First-principles data

orthorhombic HfGe2SiO8 in Pmmm, #47 | MACE-MPA-0 (machine-learned potential) | unit-cell volume (Z = 1) 121.0 Å³
rhombohedral PbSnSeTe in R3m, #160 | revPBE | unit-cell volume (hexagonal axes, 12 atoms) 391.0 Å³
cubic MgCu2 in Fd-3m, #227 | r2SCAN | unit-cell volume 337.1 Å³ | number of atoms in the cell 24
tetragonal NiRu in P4/mmm, #123 | PBE | unit-cell volume 24.79 Å³ | number of atoms in the cell 2
orthorhombic La3In3Al2 in Cmcm, #63 | r2SCAN | unit-cell volume 889.6 Å³ | number of atoms in the cell 32
orthorhombic CoSe in Cmcm, #63 | MACE-MPA-0 (machine-learned potential) | unit-cell volume (8 atoms) 120.1 Å³ | volume per atom 15.01 Å³
hexagonal ScNi3B2 in P6/mmm, #191 | r2SCAN+rVV10 | unit-cell volume (6 atoms) 61.39 Å³ | volume per atom 10.23 Å³
orthorhombic NbVMoSi2 in Cmmm, #65 | PET-MAD-S 1.6 (machine-learned potential) | unit-cell volume 289.7 Å³ | number of formula units Z 4
tetragonal CeAuBi2 in P4/nmm, #129 | r2SCAN+rVV10 | unit-cell volume (8 atoms) 215.0 Å³
tetragonal RuRhAl2 in P4/mmm, #123 | PBEsol | unit-cell volume 52.46 Å³ | number of formula units Z 1
monoclinic Hf3FeCo2Pt6 in C2/m, #12 | HISS (remark: doubtful) | unit-cell volume (Z = 2) 373.0 Å³ | volume per atom 15.54 Å³
rhombohedral AgVO3 in R-3, #148 | r2SCAN | unit-cell volume (hexagonal axes, Z = 6) 356.0 Å³
Ti3InGa2 in P4/mmm | PBEsol | unit-cell volume 97.29 Å³ | number of atoms in the cell 6 | volume per atom 16.22 Å³
tetragonal Ta3RuCd2 in P4/mmm, #123 | vdW-DF | unit-cell volume 112.2 Å³ | number of formula units Z 1
sulvanite Cu3VS4 in P-43m, #215 | revTPSS | unit-cell volume 153.6 Å³ | number of formula units Z 1 | volume per atom 19.20 Å³
tetragonal MgZn4Te5 in I-4, #82 | LDA | unit-cell volume 568.2 Å³ | number of formula units Z 2
tetragonal K2HgSnTe4 in I-42m, #121 | HSEsol | unit-cell volume 535.7 Å³ | number of atoms in the cell 16 | volume per atom 33.48 Å³
tetragonal SnZnPF in P4/mmm, #123 | LDA+U | unit-cell volume (4 atoms) 70.48 Å³
triclinic HfSnMo2O10 in P-1, #2 | PBEsol | unit-cell volume (14 atoms) 232.5 Å³
trigonal Ga3AlAs2Sb2 in P3m1, #156 | SevenNet-0+D3(BJ) (machine-learned potential) | unit-cell volume (8 atoms) 204.2 Å³ | volume per atom 25.52 Å³
CuZnSe2 in Pmc21 | PBE | unit-cell volume (8 atoms) 177.8 Å³
Au2Mn2OF6 in Fd-3m | PBE+U | unit-cell volume 1232 Å³ | number of formula units Z 8
SnS in P63mc | MACE-MPA-0 (machine-learned potential) (remark: doubtful) | unit-cell volume (4 atoms) 122.7 Å³
monoclinic Ta2SiGe3 in C2, #5 | MACE-MPA-0 (machine-learned potential) | unit-cell volume 189.5 Å³ | number of formula units Z 2